monoclinic La2RuAuIn in P2_1/m, #11 by r2SCAN → hull distance 41 meV per atom, atomization energy per atom 4.61 eV atom⁻¹, total DOS at the Fermi energy 0.54 per eV per atom, band value of the electronic specific heat coefficient 6.40 mJ/(mol K²), volumetric mass density 8.92 g/cm3, ΔEf with SOC -0.616 eV atom⁻¹
orthorhombic Fe5Co6Rh in Cmmm, #65 by r2SCAN → hull distance 23 meV per atom, atomization energy per atom 4.92 eV atom⁻¹, total DOS at the Fermi energy 0.52 per eV per atom, band value of the electronic specific heat coefficient 14.8 mJ/(mol K²), volumetric mass density 8.73 g/cm3
orthorhombic Tb3Ir3Ga8 in Immm, #71 by r2SCAN (remark: 4f levels left out) → hull distance 59 meV per atom, total DOS at the Fermi energy 0.44 per eV per atom, band value of the electronic specific heat coefficient 14.4 mJ/(mol K²), volumetric mass density 10.65 g/cm3, ΔEf with SOC -0.751 eV atom⁻¹
orthorhombic BaCu2SiTe4 in I222, #23 by r²SCAN+rVV10 → hull distance 84 meV per atom, atomization energy per atom 3.70 eV atom⁻¹, total DOS at the Fermi energy 0.008 per eV per atom, band value of the electronic specific heat coefficient 0.16 mJ/(mol K²), volumetric mass density 5.45 g/cm3, ΔEf with SOC -0.530 eV atom⁻¹
monoclinic ZrTi2Ni2Pd2As4 in Pm, #6 by r2SCAN → hull distance 12 meV per atom, atomization energy per atom 4.81 eV atom⁻¹, total DOS at the Fermi energy 0.17 per eV per atom, band value of the electronic specific heat coefficient 4.5 mJ/(mol K²), volumetric mass density 7.65 g/cm3
Cu12GeSi3 in P4/mmm by r2SCAN → hull distance 54 meV per atom, atomization energy per atom 4.06 eV atom⁻¹, total DOS at the Fermi energy 0.26 per eV per atom, band value of the electronic specific heat coefficient 9.9 mJ/(mol K²), volumetric mass density 8.07 g/cm3
LaRuSn2 in Cmcm by r2SCAN → hull distance 18 meV per atom, atomization energy per atom 4.77 eV atom⁻¹, total DOS at the Fermi energy 0.51 per eV per atom, band value of the electronic specific heat coefficient 4.80 mJ/(mol K²), volumetric mass density 8.40 g/cm3, ΔEf with SOC -0.579 eV atom⁻¹
tetragonal V5Ga3 in I4/mcm, #140 by r2SCAN → hull distance 9 meV per atom, atomization energy per atom 4.27 eV atom⁻¹, total DOS at the Fermi energy 0.22 per eV per atom, band value of the electronic specific heat coefficient 4.16 mJ/(mol K²), volumetric mass density 6.82 g/cm3
rhombohedral Rb4IO6 in R-3c, #167 by r2SCAN → hull distance 43 meV per atom, atomization energy per atom 3.12 eV atom⁻¹, total DOS at the Fermi energy 0.59 per eV per atom, band value of the electronic specific heat coefficient 15.2 mJ/(mol K²), volumetric mass density 4.20 g/cm3, ΔEf with SOC -1.180 eV atom⁻¹
monoclinic Ba2AlSe4 in P2_1/m, #11 by r²SCAN+rVV10 → hull distance 44 meV per atom, atomization energy per atom 4.49 eV atom⁻¹, total DOS at the Fermi energy 0.07 per eV per atom, band value of the electronic specific heat coefficient 1.19 mJ/(mol K²), volumetric mass density 4.93 g/cm3
Ba2Ca2Au3 in C2/m by r2SCAN → hull distance 79 meV per atom, atomization energy per atom 3.32 eV atom⁻¹, total DOS at the Fermi energy 0.58 per eV per atom, band value of the electronic specific heat coefficient 9.52 mJ/(mol K²), volumetric mass density 6.63 g/cm3, ΔEf with SOC -0.674 eV atom⁻¹
hexagonal Mg4Rh2SnGe in P-6m2, #187 by r2SCAN → hull distance 28 meV per atom, atomization energy per atom 3.58 eV atom⁻¹, total DOS at the Fermi energy 0.29 per eV per atom, band value of the electronic specific heat coefficient 5.44 mJ/(mol K²), volumetric mass density 5.61 g/cm3, ΔEf with SOC -0.471 eV atom⁻¹
tetragonal Zr2Cu2In in P4/mbm, #127 by r2SCAN → hull distance 22 meV per atom, atomization energy per atom 4.64 eV atom⁻¹, total DOS at the Fermi energy 0.63 per eV per atom, band value of the electronic specific heat coefficient 7.40 mJ/(mol K²), volumetric mass density 7.85 g/cm3
orthorhombic CaMg5Cu2 in Immm, #71 by r2SCAN → hull distance 64 meV per atom, atomization energy per atom 2.35 eV atom⁻¹, total DOS at the Fermi energy 0.45 per eV per atom, band value of the electronic specific heat coefficient 8.48 mJ/(mol K²), volumetric mass density 2.78 g/cm3
orthorhombic Ca3Ir2In3 in Pnma, #62 by r2SCAN → hull distance 35 meV per atom, atomization energy per atom 4.00 eV atom⁻¹, total DOS at the Fermi energy 0.50 per eV per atom, band value of the electronic specific heat coefficient 9.44 mJ/(mol K²), volumetric mass density 7.15 g/cm3, ΔEf with SOC -0.530 eV atom⁻¹
monoclinic La4SbAs2P in P2/m, #10 by r²SCAN+rVV10 → hull distance 34 meV per atom, atomization energy per atom 5.39 eV atom⁻¹, total DOS at the Fermi energy 0.03 per eV per atom, band value of the electronic specific heat coefficient 0.64 mJ/(mol K²), volumetric mass density 5.87 g/cm3, ΔEf with SOC -1.722 eV atom⁻¹